First-principles data

Crystal & Symmetry & Functional & Remark & Result \\
\hline
amorphous Si49Se51 & - & r2SCAN+rVV10 & a learned potential made the glass & density 3.21 g/cm³ \\
WVO4 & No. 2 & r2SCAN+U & - & density 7.61 g/cm³; energy above competing phases 35 meV/atom \\
KTl4Se2I & I4/mcm & r2SCAN+rVV10 & - & density 7.48 g/cm³; energy above competing phases 19 meV/atom; cohesive energy 2.87 eV/atom \\
TiMn2O6 & No. 162 & r2SCAN+U & - & density 4.92 g/cm³; energy above competing phases 27 meV/atom \\
MgTi2V & P4/mmm & r2SCAN & - & density 3.99 g/cm³ \\
EuH2 & No. 62 & r2SCAN & - & density 6.42 g/cm³; cohesive energy 2.99 eV/atom \\
melt-quenched amorphous Hf75Fe25 & - & r2SCAN & a learned potential made the glass & density 12.7 g/cm³ \\
GaFe2 & No. 164 & r2SCAN & - & density 8.105 g/cm³; mean distance to the nearest neighbour 2.491 Å; lattice constant a 4.094 Å; lattice constant c 2.560 Å; mean distance from the Ga site to its 14 nearest neighbours 2.685 Å \\
CrHf4C2Te & No. 187 & PBEsol & - & density 11.70 g/cm³; mean distance to the nearest neighbour 2.431 Å; lattice constant a 3.318 Å; lattice constant c 13.66 Å; mean distance from the Cr site to its 12 nearest neighbours 3.098 Å \\
PrPaC2 & R-3m & HSE06 & - & density 9.25 g/cm³; energy above competing phases 55 meV/atom \\
AlCuOTe & No. 129 & r2SCAN & elastically unstable & density 6.14 g/cm³ \\
CaSc3AsSe3 & Pm-3m & PBEsol & - & density 4.87 g/cm³; energy above competing phases 61 meV/atom; states at Fermi level 0.41 per eV per atom \\